## NaLaOsH6 (F-43m)
PET-MAD-S 1.6 (machine-learned potential) results
volume of the conventional unit cell (36 atoms): 386.7 Å³

## tetragonal AgCu₂Pd (P4/mmm, No. 123)
HSE12s results
unit cell volume (4 atoms): 56.98 Å³

## CaF2-type nickel disilicide
PET-MAD-S 1.6 (machine-learned potential) results
unit cell volume (Z = 4): 154.9 Å³

## triclinic Ag₁₆O₃₂Si₇WZn₈ (P1, No. 1)
r2SCANh results
unit cell volume: 851.8 Å³
number of atoms in the cell: 64
volume per atom: 13.31 Å³

## orthorhombic Ca₃Ga₇Zn₄ (Immm, No. 71)
DFT-r2SCAN results
cell volume: 526.4 Å³
number of formula units Z: 2

## NiAuCu2In2 (P-6m2)
PET-OMat-S (machine-learned potential) results
unit cell volume: 98.94 Å³
number of atoms in the cell: 6

## tetragonal CuTaTi₂ (I4/mmm, No. 139)
PET-OMat-S (machine-learned potential) results
volume of the unit cell: 258.9 Å³
number of atoms in the cell: 16

## orthorhombic Ni₂PdPt (Cmmm, No. 65)
EAM (force field) results
conventional cell volume (8 atoms): 102.0 Å³
volume per atom: 12.75 Å³

## tetragonal As₂SiSn (I-42d, No. 122)
mBEEF results
unit cell volume: 388.7 Å³
number of formula units Z: 4
volume per atom: 24.30 Å³

## SiC (P42/mnm)
DFT-r2SCAN results
volume of the unit cell: 86.08 Å³
number of atoms in the cell: 8

## tetragonal Au₂Ba₄S₈Sr (I4/mmm, No. 139)
MACE-MPA-0 (machine-learned potential) results
cell volume (30 atoms): 831.6 Å³

## Ti (Fm-3m)
optB86b-vdW results
volume of the conventional unit cell: 67.52 Å³
number of atoms in the cell: 4

## trigonal C₂CrMo₃N₂ (P3m1, No. 156)
DFT-PBEsol results
cell volume V: 75.99 Å³
number of atoms in the cell: 8

## ZrMnFe (Cmcm)
DFT-r2SCAN results
unit cell volume: 367.0 Å³
number of formula units Z: 8

## monoclinic AlCTaZr (Cm, No. 8)
DFT-PBEsol results
unit cell volume (Z = 6): 369.3 Å³

## tetragonal Pb₃SeSn₂Te₄ (I4mm, No. 107)
DFT-PBEsol results
volume of the unit cell (Z = 2): 630.6 Å³